Calculated properties

At the DFT-HSE06 level, a Pd-for-Mg substitution in magnesium metasilicate ilmenite (1 of 8 replaced) shows a calculated energy separation between the highest filled and lowest empty states of 3.473 eV, a net spin magnetic moment per cell of 2 μB and a maximum local spin moment of 1.397 μB.
According to LDA (VWN), K2MgCoH6 (space group P-3m1) (at 10 GPa) has a density of states within about 0.2 eV of the Fermi energy of 0.281 states/eV per atom.
According to DFT-r2SCAN, intermetallic LaIn₆Sn (space group Cmmm) has an abs. cross section per particle volume (small sphere in water, 400–700 nm) of 11 μm²/μm³ and an abs. cross section per particle volume (small sphere in water, 700–1350 nm) of 2.0 μm²/μm³.
According to DFT-r2SCAN, Rb3PuF7 (space group Cm) has a formation energy relative to the convex hull of 0.0 meV atom⁻¹, a cohesion energy of 4.51 eV atom⁻¹, a crystal density of 4.50 g/cm³ and an E_form (SOC) of -3.463 eV atom⁻¹.
According to r2SCAN+U, SrV₂(PO₄)₂·2H₂O (space group C2/m) has an enthalpy of formation of -2.2 eV atom⁻¹.
At the DFT-r2SCAN level, KPdAlF₆ (potassium palladium aluminum fluoride) (space group P312) shows an Al–F nearest-neighbor distance of 1.82 Å, a Pd–F nearest-neighbor distance of 2.18 Å and a K–F nearest-neighbor distance of 2.65 Å.
According to DFT-r2SCAN, In3Ga11 (space group Immm) has an unscreened Drude plasma frequency ħω_p of 7.05 eV, a minimum Drude plasma frequency over polarization directions of 5.95 eV, a position of the lowest plasmon resonance of 12.90 eV, a −ε1/ε2 at 633 nm of 1.8, a percentage of solar radiation absorbed by an opaque slab of 12 % and a luminous transmittance T_lum for a 10 nm thin film of 9 %.
At the DFT-r2SCAN level, intermetallic VNi₁₄Zn (space group P4/mmm) shows an unsigned quadrupole coupling constant (QCC) of Zn of 0.437 MHz and a highest Zn NQR frequency of 0.131 MHz.
According to HSE06 with spin–orbit coupling, mobile holes (h⁺) in elpasolite Rb₂NaYF₆ (remark: The holes are so heavy that they may hop rather than move in bands, which the calculation assumes) has a Seebeck coefficient (1e+18 cm⁻³ doping, 300 K) of 831 μV K⁻¹, a Seebeck coefficient (1e+19 cm⁻³ doping, 300 K) of 633 μV K⁻¹, a Seebeck coefficient (1e+20 cm⁻³ doping, 300 K) of 434 μV K⁻¹ and a Seebeck coefficient (1e+21 cm⁻³ doping, 300 K) of 235 μV K⁻¹.
According to DFT-HSE06, a missing Si atom in Ag₂ZnSiSe₄ (space group I4̄) (remark: further charges may be stable) has a (+2/+1) double donor level above the valence band of 0.67 eV, a (+2/+1) double donor level below the conduction band of 1.30 eV, a (+1/0) donor level above the valence band of 0.69 eV and a (+1/0) donor level below the conduction band of 1.28 eV.
According to r2SCAN+rVV10, P3̄m1 ThCu₂P₂(101̄1)/R3̄m Sb₂Te₃(0001) has a work of separation per unit area of 0.593 J m⁻², a minimum distance across the interface d_min of 2.71 Å and an interfacial dipole of -0.457 eV.
According to r2SCAN with HSE06 band edges, H at an interstitial site in SrO₃ (strontium oxide) (space group Aea2) (atomic chemical potentials pinned by the products of host decomposition) has a charge-state +1 formation energy (EF at the VB maximum) of 0.99 eV, a charge-state 0 formation energy (EF at the VB maximum) of 0.52 eV and a charge-state -1 formation energy (EF at the VB maximum) of 1.33 eV.
At the DFT-r2SCAN level, intermetallic LiPdIn₂ (space group Fm3̄m) shows a mean Li Bader volume of 3.5 Å³, a mean Pd Bader volume of 22.2 Å³ and a mean In Bader volume of 22.3 Å³.
At the DFT-r2SCAN level, Ba3CaPdO6 (space group R-3c) (at 300 K) shows a κL,a of 4.5 W m-1 K-1, a κ_lat (b axis) of 4.5 W m-1 K-1 and a κph ∥ c of 7.0 W m-1 K-1.
At the r2SCAN+rVV10 level, amorphous Zr77Y23 oxide (remark: a learned potential made the glass) shows a constant-volume specific heat (harmonic approximation, 500 K) of 0.536 kJ/(kg K) and a constant-volume specific heat (harmonic approximation, 600 K) of 0.553 kJ/(kg K).
According to DFT-r2SCAN, BaZn3Ga4 (space group P4/mmm) has an ε″ (interband, 0.5 eV) of 87, an ε″ (interband, 0.75 eV) of 49, an ε″ (interband, 1 eV) of 42, an ε″ (interband, 1.25 eV) of 33, an ε″ (interband, 1.5 eV) of 23 and an ε″ (interband, 2 eV) of 17.